Simulation summary

compound; symmetry; functional; remark; result
La8IrAg2; C2/m; r2SCAN; -; magnetic moment 0.8 μB/formula unit
LiBiO2; P-42m; r2SCAN; -; magnetic moment per formula unit 0.00 μB
Ge2OS; R-3; HSE06; -; M_tot per f.u. 0.00 Bohr magnetons
Sc3BeSi5; P-62m; r2SCAN; -; net moment 0.00 μB/formula unit
Zr2VSe6; R-3; BEEF-vdW; another spin order may be lower; net moment 1.13 μB/formula unit
MgSb2Se2S2; Pnma; r2SCAN; -; total magnetic moment per formula unit 0.00 μB
FeCo2; P-3m1; PBEsol; -; magnetic moment 5.63 μB/formula unit
VRuFe2; P4/mmm; PBEsol+SOC; another spin order may be lower; total spin moment per formula unit 2.20 μB